Computed values

According to r²SCAN, rhombohedral Ga$_2$AlBP$_4$ [R3m] ((11$\bar{2}$0) biaxial strain, ε = -2.25%) has an average volume per atom of 17.6 Å³/atom.
According to MACE-MPA-0 (machine-learned potential), hexagonal LiYbGa [P$\bar{6}$m2] has a bulk modulus of 31 GPa.
According to RS-DDH, CS14 [R-3m] (at 4.5 GPa) has a calculated electronic band gap of 3.46 eV.
At the r²SCAN level, orthorhombic GdPd [Cmcm] shows an ε$_2$^inter(0.5 eV) of 31, an ε$_2$^inter(0.75 eV) of 31, an ε$_2$^inter(1 eV) of 23, an ε$_2$^inter(1.25 eV) of 20, an ε$_2$^inter(1.5 eV) of 19 and an ε$_2$^inter(2 eV) of 16.
At the r2SCAN+rVV10 level, Ba2(CN2)Cl2 [C2/m] (at 300 K) shows a phonon frequency below which 50% of the heat is carried of 45 cm⁻¹ and a phonon frequency below which 90% of the heat is carried of 102 cm⁻¹.
According to r2SCAN + spin-orbit coupling, cubic VCrRuAl [F$\bar{4}$3m] has a spin-only magnetisation of 0.43 T.
According to r²SCAN, Ti on CdS(10-10) has an interface energy of -1.74 J/m².
At the r²SCAN level, monoclinic NiRhCu [P2$_1$/m] shows an average volume per atom of 12.1 Å³/atom.